Compound & Space group & Case & Theory & Energy relative to the Fm-3m order [meV/atom] \\
\hline
Cs2NaScCl6 & P4/mmm & P4/mmm-type order, 67% pairs of dissimilar atoms & MACE-MPA-0 (machine-learned potential) & 41.56 \\